Simulation summary

[HSE06] ZnS2 in Pa-3, (110) surface, ending in ZnS2 (out of Zn2S2) over S, from the bulk band edges: CBM depth below vacuum = 3.24 eV
[r2SCAN] Ni2AuGa2 in P4/mbm: lightness (L*) = 79, a* = -1, CIELAB b* = 3, C* = 3